With HSE12s, we obtain for Ti4WGe3 (I4/mcm) a calculated bandgap energy of 0.00 eV.
With r2SCAN+rVV10, we obtain for ordered CdSe0.25S0.75 (10-116) (R3m, rhombohedral) (terminated by Cd4SeS3 over Cd4SeS3, from the bulk band edges) an E_vac − E_VBM of 6.00 eV.
With DFT (r2SCAN), we obtain for CuGeON (Pmc2_1, orthorhombic) (absolute temperature 600 K) a κ_L along a in a single 100 nm grain of 8.0 W/m-K, an intragranular κ_lat along the b axis (grain size 100 nm) of 5.5 W/m-K and a c-axis lattice thermal conductivity of a single 100 nm grain of 7.6 W/m-K.
Calculations on Sr2Ca3Rh2 (C2/m, monoclinic) with DFT (r2SCAN) yield a Rh 4d electron count per atom (filled states) of 9.1 and a rhodium 4d band centre (filled states only, Fermi level at zero) of -1.54 eV.